Simulation summary

crystal	symmetry	case	method	result
VI$_{2}$Br	C2/m	-	r2SCAN+U+rVV10	in-plane electron effective mass 2.5 mₑ; density-of-states mass of conduction electrons 2.0 mₑ; effective conduction band density of states (300 K) 7.2e+19 cm⁻³; energy separation to the next conduction band of the same spin 0.12 eV; energy distance to the bottom of the conduction band of opposite spin 1.29 eV; effective mass of a hole (m*$_{h}$) 0.86 mₑ
LiWF$_{5}$	C2/c	-	r2SCAN+U	T$_{MFA}$ 53 K; Curie-Weiss temperature θ$_{CW}$ -52 K; bandwidth of spin-wave excitations 14 meV; largest spin-wave velocity 8.1 km s⁻¹; lowest spin-wave speed c$_{min}$ 0.68 km s⁻¹
La$_{2}$Pd$_{17}$	R$\bar{3}$m	-	r²SCAN	shortest Pd–Pd distance 2.63 angstrom; minimum lanthanum–palladium bond distance d$_{min}$ 3.13 angstrom
ZrIrPtCu	Pmmm	-	r²SCAN	abs. cross section per particle volume (small sphere in water, 400–700 nm) 7.2 μm²/μm³; abs. cross section per particle volume (small sphere in water, 700–1350 nm) 2.0 μm²/μm³
Zr6Ta3Ir2Rh	Cmmm	-	PET-OMAD-S (machine-learned potential)	lowest optical phonon frequency at Γ (imaginary shown as negative) 43.95 cm^-1
Ti$_{3}$VC$_{3}$	Cmcm	(110) facet, terminated by TiC over TiC	r²SCAN	WF 3.73 eV
Ca5LaIn3	P63/mcm	-	r²SCAN	density of states at the Fermi energy 1.01 per eV per atom
Ba$_{8}$RhAs$_{3}$Cl$_{4}$	R$\bar{3}$m	-	r²SCAN	r2SCAN band gap without spin-orbit coupling 1.65 eV
MnPtAl	P6$_{3}$/mmc	u: 3.0, double counting: fixed, bands: pbesol, kelvin: 600	PBEsol+DMFT at 600 K with U = 3 eV and a fixed double counting, paramagnetic	DMFT bandgap E$_{g}$ in the PM phase 0.0 eV; largest PM-state long-lived site magnetic moment along one axis calculated with DMFT 3.51 μ_B; largest equal-time local moment along one axis in DMFT 3.68 μ_B
Ba$_{2}$Pd$_{4}$InSn$_{3}$	C222	-	r²SCAN	near-Fermi-level density of states (DOS, window half-width ≈ 0.4 eV) 0.563 states/eV per atom
Sr4ZrN4	P-1	-	r²SCAN	ω$_{max}$ 668 cm^-1; highest zone-centre LO frequency 666 cm^-1; average phonon wavenumber 250 cm^-1; Debye characteristic temperature from the first moment of the phonon spectrum 481 K; width of the widest forbidden frequency range between phonon bands 42 cm^-1; zero-point vibrational energy 46.6 meV atom⁻¹
SrMg$_{3}$(P$_{2}$O$_{7}$)$_{2}$	P2$_{1}$/c	-	r²SCAN	elastic tensor component C$_{44}$ 60.9 GPa; elastic tensor component C$_{55}$ 60.7 GPa; elastic tensor component C$_{66}$ 61.3 GPa; elastic tensor component C$_{15}$ -2.4 GPa; elastic tensor component C$_{25}$ 6.7 GPa; elastic tensor component C$_{35}$ 7.3 GPa
TiTaRu$_{2}$Ga$_{4}$	P4mm	-	LAK	near-Fermi-level density of states (DOS, window half-width ≈ 0.2 eV) 0.611 states/eV per atom
ScZr$_{4}$Se$_{8}$	R$\bar{3}$m	-	r²SCAN	bulk modulus B 57 GPa
Pt3Si	C2/m	-	HSE06	average volume per atom 14.7 Å³ per atom
LiNi2Sn	Fm-3m	-	r²SCAN	energy of the highest-frequency phonon mode 50 meV